DFT results

[PBEsol] zinc-blende ZnSe (F-43m): unit cell volume (Z = 4) = 179.2 Å³
[optPBE-vdW] tetragonal Cu₂HgSnS₄ (#121): unit cell volume = 358.5 Å³, number of formula units Z = 2
[r²SCAN] rhombohedral Ca₃O₂(OH)₂ (#166): unit cell volume (hexagonal axes, 27 atoms) = 323.2 Å³, volume per atom = 11.97 Å³
[LDA] Pb2SSe (C2/m): unit cell volume = 412.0 Å³, number of atoms in the cell = 16, volume per atom = 25.75 Å³
[r²SCAN] monoclinic ZrSnO₄ (#13): unit cell volume = 146.5 Å³, number of atoms in the cell = 12
[SCAN] wurtzite InP (#186): unit cell volume = 101.7 Å³, number of atoms in the cell = 4
[r²SCAN] TiSi3O8 (P3): unit cell volume = 208.7 Å³, number of atoms in the cell = 12
[revTPSS] rhombohedral MgS (#160): unit cell volume (hexagonal axes, 18 atoms) = 412.5 Å³, volume per atom = 22.92 Å³
[BEEF-vdW] orthorhombic VMoSi₂Ge₂ (#39): unit cell volume (Z = 4) = 339.3 Å³, volume per atom = 14.14 Å³
[r²SCAN] tetragonal Ag₂HgSiS₄ (#121): unit cell volume (16 atoms) = 358.3 Å³, volume per atom = 22.40 Å³
[r²SCAN] CaGa2SbH2 (P1): unit cell volume = 232.0 Å³, number of formula units Z = 2
[r2SCAN+rVV10] hexagonal Ba₂NiIrBr (#187): unit cell volume (5 atoms) = 141.5 Å³